First-principles data

- HoCu4Au (space group F-43m, #216): r2SCAN NN Cu–Cu separation 2.47 Å, shortest Cu–Au distance 2.91 Å, shortest Ho–Cu distance 2.92 Å
- ScZrZn3 (space group Cmcm): r2SCAN NN Zn–Zn separation 2.45 Å, shortest Sc–Zn distance 2.85 Å, shortest Zr–Zn distance 2.94 Å
- CaFeB4 (space group Pbam, #55): r2SCAN NN B–B separation 1.70 Å, shortest Fe–B distance 2.21 Å, shortest Ca–B distance 2.57 Å
- AgPtCl2F4 (space group C2/m): r2SCAN shortest Pt–F distance 1.95 Å, shortest Pt–Cl distance 2.29 Å, shortest Ag–F distance 2.36 Å